Computed values

Task: estimate the DFT-r2SCAN result for monoclinic InAl3N4 (Pm, no. 6).
Answer: volume of the conventional unit cell 92.70 Å³, number of formula units Z 1 and volume per atom 11.59 Å³

Q: What does DFT-PBE give for CrNbO4 (Cmmm)?
A: The volume of the conventional unit cell is 132.0 Å³ and the number of atoms in the cell is 12.

Q: What does DFT-PBEsol give for Ge2Sb2Te5 (Cm)?
A: The volume of the conventional unit cell is 538.6 Å³, the number of formula units Z is 2 and the volume per atom is 29.92 Å³.

Task: estimate the r2SCAN0 result for tetragonal BaTiO3.
Answer: volume of the conventional unit cell (Z = 1) 63.70 Å³

Q: What does DFT-PBE give for trigonal Sc2Al3BN6 (P3m1, no. 156)?
A: The volume of the conventional unit cell (12 atoms) is 134.6 Å³.

Task: estimate the DFT-r2SCAN result for hexagonal SrZrSi3O9 (P-6c2, no. 188).
Answer: volume of the conventional unit cell 383.6 Å³ and number of atoms in the cell 28

Task: estimate the BEEF-vdW result for monoclinic Ga3PAs2 (C2/c, no. 15).
Answer: volume of the conventional unit cell (Z = 4) 467.6 Å³

Task: estimate the r2SCAN+D3(BJ)-ATM result for monoclinic KCd2InTeSe3 (Cm, no. 8).
Answer: volume of the conventional unit cell 505.8 Å³, number of formula units Z 2 and volume per atom 31.62 Å³

Task: estimate the DFT-PBEsol result for orthorhombic ZrNiGe (Pnma, no. 62).
Answer: volume of the conventional unit cell 182.7 Å³ and number of atoms in the cell 12

Task: estimate the DFT-r2SCAN result for trigonal CaZr2N2 (P-3m1, no. 164).
Answer: volume of the conventional unit cell (5 atoms) 79.20 Å³

Q: What does PET-OMat-S+D3(BJ) (machine-learned potential) give for orthorhombic HfNBr (Pmmn, no. 59)?
A: The volume of the conventional unit cell (Z = 2) is 125.5 Å³.

Q: What does DFT-PBE give for Lu2Ni2In (P4/mbm)?
A: The volume of the conventional unit cell (10 atoms) is 188.6 Å³.

Task: estimate the DFT-PBEsol result for monoclinic RbInBr4 (P2_1/c, no. 14).
Answer: volume of the conventional unit cell 410.4 Å³, number of formula units Z 2 and volume per atom 34.20 Å³

Task: estimate the MACE-MPA-0 (machine-learned potential) result for cubic NaBaSrO6I (F-43m, no. 216).
Answer: volume of the conventional unit cell (Z = 4) 581.9 Å³

Q: What does DFT-r2SCAN give for trigonal TiNbNi2Cu2 (P-3m1, no. 164)?
A: The volume of the conventional unit cell is 77.36 Å³ and the number of atoms in the cell is 6.

Task: estimate the DFT-PBEsol result for cubic LiAg3TiSe4 (P-43m, no. 215).
Answer: volume of the conventional unit cell 219.8 Å³ and number of formula units Z 1

Q: What does r2SCAN+SOC give for tetragonal NbSiBi (P4/nmm, no. 129)?
A: The volume of the conventional unit cell (Z = 2) is 117.8 Å³.

Q: What does DFT-HSE06 give for TaCoAl5 (P4/mmm)?
A: The volume of the conventional unit cell (Z = 1) is 105.5 Å³.

Task: estimate the DFT-PBE result for tetragonal BaSrHf2O6 (P4/mmm, no. 123).
Answer: volume of the conventional unit cell 145.0 Å³ and number of formula units Z 1

Q: What does BEEF-vdW give for PtIr3Ge2 (P-6m2)?
A: The volume of the conventional unit cell is 90.49 Å³ and the number of atoms in the cell is 6.

Task: estimate the PBEsol+D3(BJ)-ATM+SOC result for cubic Cs2PoBr6 (Fm-3m, no. 225).
Answer: volume of the conventional unit cell (36 atoms) 1226 Å³

Q: What does DFT-HSE06 give for Ba2GaO3Br (P4/nmm)?
A: The volume of the conventional unit cell is 271.2 Å³ and the number of formula units Z is 2.

Task: estimate the r2SCAN+rVV10 result for Al2Te5 (C2/m).
Answer: volume of the conventional unit cell (Z = 2) 454.9 Å³ and volume per atom 32.49 Å³

Task: estimate the HSE06+D3 result for RbNbSe2 (P63/mmc).
Answer: volume of the conventional unit cell 178.5 Å³ and number of formula units Z 2